## NaPbF3 (space group Pna21)
r2SCAN results
computed band gap: 4.94 eV

## tetragonal AlGaIn₂P₄ (space group No. 121)
r2SCAN results
computed band gap: 1.83 eV
observed: Al0.25Ga0.25In0.5P (alloy, F-43m): band gap = 2.25 eV (disordered alloy, at direct-indirect crossover composition)

## Ir3Ga (space group P63/mmc)
r2SCAN results
bulk modulus: 299 GPa

## Ti6InSi (space group P-6m2)
r2SCAN results
net magnetic moment: 0.00 μB/atom